Within r²SCAN + spin-orbit coupling, tetragonal Fe5Ni2Pt [I4/mmm] is found to have a spin-only magnetisation of 1.97 T.

trigonal LiMn3Se2S4 [P-3m1] was studied in r²SCAN + spin-orbit coupling, where its spin-only magnetisation equals 0.65 T.

Within r²SCAN + spin-orbit coupling, monoclinic Sc4Fe2In5 [P2/m] is found to have a spin-only magnetisation of 0.13 T.

tetragonal V3NiRu4 [I4/mmm] was studied in r²SCAN + spin-orbit coupling, where its spin-only magnetisation equals 0.07 T.

Within r²SCAN + spin-orbit coupling, CuCrRhSe4 [Imma] is found to have a spin-only magnetisation of 0.21 T. In experiments on CuCrRhSe4 (spinel, Fd-3m), the saturation moment per atom is 0.3 μB.

Within r²SCAN + spin-orbit coupling, triclinic MgCr2F12 [P-1] is found to have a spin-only magnetisation of 0.13 T.

orthorhombic Fe2Pd6Ge [Fmmm] was studied in r²SCAN + spin-orbit coupling, where its spin-only magnetisation equals 0.70 T.

orthorhombic V6SnGe [Amm2] was studied in r²SCAN + spin-orbit coupling, where its spin-only magnetisation equals 0.20 T.